DFT results

## CdZnSe2 (R3m, No. 160)
Stillinger-Weber (force field) results
volume of the conventional unit cell (hexagonal axes): 300.9 Å³
number of atoms in the cell: 12
volume per atom: 25.08 Å³

## LiYO2 (Pnma)
r2SCAN results
unit cell volume (Z = 4): 197.9 Å³
volume per atom: 12.37 Å³

## Ca2LaIr (Pnma)
PET-MAD-S 1.6 (machine-learned potential) results
conventional cell volume (16 atoms): 479.6 Å³
volume per atom: 29.97 Å³

## SrCuSb (P63/mmc, No. 194)
PBEsol results
conventional cell volume: 151.0 Å³
number of formula units Z: 2